According to r2SCAN+rVV10, the (11-20) surface of HgIn4P4S in R3m (ending in HgIn4P4S over HgIn4P4S, from the bulk band edges) has a valence band maximum below the vacuum level of 5.49 eV.

According to r2SCAN meta-GGA, ScNbMoGa in P4mm (+1% biaxial strain in the (110) plane) has a volume of 17.8 Å3/atom.

According to r2SCAN+rVV10 with HSE06 band edges, Ag vacancy in AgCdInS3 in Cm (in the growth that favours it most) (remark: further charges may be stable) has a defect formation energy at the valence band maximum (q = +1) of 1.41 eV and a defect formation energy at the valence band maximum (q = -1) of 1.39 eV.

At the r2SCAN meta-GGA level, Cr2Ta2C3 in C2/m shows a volume of 10.8 Å3/atom.

At the r2SCAN shifted to the HSE06 gap with spin–orbit coupling level, SrCa2Te3 in Immm shows a static index of refraction (electronic only) of 2.39, a high-frequency relative permittivity of 5.72, an index of refraction at 589 nm of 2.57, a long-wavelength Δn of 0.002, an optical birefringence at 589 nm of 0.003 and a lowest photon energy with direct absorption coefficient α_dir ≥ 1 μm⁻¹ of 3.07 eV.

According to the RPA on two polymorphs, zircon scandium vanadate has a RPA correction to the energy relative to the starting structure of 0.0 meV atom⁻¹ and an energy with respect to the starting phase in the random-phase approximation of 0.0 meV atom⁻¹.

At the r2SCAN meta-GGA level, Ir3Zn in C2/m shows an EFG V_zz (Zn) of 3.57 ×10²¹ V/m², an EFG asymmetry parameter η at the Zn site of 0.35, a magnitude of the Zn quadrupole coupling constant of 10.5 MHz and a highest zero-field quadrupole resonance frequency of the Zn nuclei of 3.09 MHz.

According to r2SCAN meta-GGA, CsLiZnSe2 in I-4m2 has a magnetization M of 0.00 Bohr magnetons per atom.